| crystal | space group | theory | result |
|---|---|---|---|
| Zr6BSb2 | P-62m | r2SCAN meta-GGA | unit-cell volume (Z = 1) 185.8 Å³; volume per atom 20.64 Å³ |
| Na3Nd2AcTe6 | C2/m | r²SCAN+rVV10 | unit-cell volume 816.2 Å³; number of formula units Z 2; volume per atom 34.01 Å³ |
| aluminum diboride | P6/mmm | OFR2 | unit-cell volume (Z = 1) 25.64 Å³ |
| Y6Bi5S | C2/m | r2SCAN meta-GGA | unit-cell volume 715.8 Å³; number of atoms in the cell 24 |
| HfNi4Cu | F-43m | DFT (PBEsol) | unit-cell volume (Z = 4) 289.6 Å³ |
| beta-tungsten oxide (W10O29) | - | r²SCAN+U | unit-cell volume 1080 Å³; number of formula units Z 2 |
| PbSe | C2/m | DFT (PBE) | unit-cell volume 523.4 Å³; number of formula units Z 8 |
| Hf2PtAl3 | R-3m | r2SCAN meta-GGA | unit-cell volume (hexagonal axes) 302.6 Å³; number of atoms in the cell 18; volume per atom 16.81 Å³ |
| LaFI2 | P63/mmc | SevenNet-l3i5+D3(BJ) (machine-learned potential) | unit-cell volume 241.6 Å³; number of formula units Z 2; volume per atom 30.20 Å³ |
| Mg2SnGeO6 | C2/m | r2SCAN meta-GGA | unit-cell volume 199.8 Å³; number of atoms in the cell 20; volume per atom 9.988 Å³ |
| DyFeAs3 | C2/m | DFT (PBE) | unit-cell volume 375.8 Å³; number of formula units Z 4 |
| CdScInCl6 | P312 | r²SCAN+rVV10 | unit-cell volume 256.7 Å³; number of formula units Z 1; volume per atom 28.52 Å³ |
| zinc-blende GaAs | F-43m | vdW-DF-cx | unit-cell volume 188.9 Å³; number of formula units Z 4 |
| Ra3AcHf2Zr2O12 | Pn-3m | r2SCAN meta-GGA | unit-cell volume 600.0 Å³; number of formula units Z 2 |
| Bi12MnGa11O48 | Cmmm | HSE06 hybrid DFT | unit-cell volume (Z = 2) 1680 Å³ |
| Mg2MnNpO8 | Cmmm | r2SCAN meta-GGA | unit-cell volume 265.4 Å³; number of atoms in the cell 24 |